Calculations on BaSrNH (P3m1) with a fit to the RPA's screening (on r²SCAN's bands) yield a screening wave vector of 1.22 Å⁻¹. With GW (G₀W₀@PBE), we obtain for zinc-blende GaP (F-43m) (-0.8% biaxial strain in the (001) plane) a computed Eg (direct) of 2.843 eV. In experiments on unstrained GaP (zincblende, F-43m), the smallest direct gap is 2.8 eV (0 K). Calculations on CdI2-type TiCl2 with r²SCAN+rVV10 yield a density of 3.03 g/cm^3 and a cohesive energy of 4.38 eV per atom. When it is measured, the density is 3.13 g/cm³ (298 K). Calculations on RbLi4Br5 (#82) with r²SCAN+rVV10 yield a density of 3.02 g/cm^3, an energy above the convex hull of competing phases of 57 meV atom⁻¹ and a cohesive energy of 3.20 eV per atom. Calculations on IrCuAl (#216) with DFT-PBEsol (remark: without LO-TO splitting) yield a maximum zone-center phonon frequency (no LO-TO splitting) of 279 cm⁻¹. With an independent-particle absorption spectrum (r²SCAN, shifted to HSE06's gap), we obtain for SiBr2 (Pnma) (gap: HSE06, wavelength: 282, thickness: 500) a computed absorption onset relative to the band gap of 0.00 eV, a spread in the absorption edge across light polarizations of 1.75 eV, an α(282 nm) of 6.14 per μm and a maximum theoretical power conversion efficiency (PCE) of a solar absorber layer 500 nm thick of 9.2 %. Calculations on Na2BaSe2 (#164) with DD-RSH-CAM with spin-orbit coupling yield a computed difference between the lowest direct and fundamental band gaps (E_dir − Eg) in DD-RSH-CAM of 0.00 eV. Calculations on Zn2NCl (I-42d) with DFT-r2SCAN yield a density of 4.56 g/cm^3, an energy above the convex hull of competing phases of 14 meV atom⁻¹ and a cohesive energy of 2.89 eV per atom. With DFT-PBE, we obtain for NaCl-type HfC (at 4 GPa) a volume per atom of 12.3 Å³ per atom. With DFT-r2SCAN, we obtain for Cs2TlFeF6 (#225) a magnetic moment of 0.00 μB/atom. Calculations on LiYF4 (#88) with an optimally tuned hybrid with spin-orbit coupling yield a computed bandgap of 13.53 eV. Experimentally, it has an optical gap of 10.5 eV (host band transition energy). With DFT-PBE, we obtain for YScAlN3 (#156) a me* of 0.28 mₑ.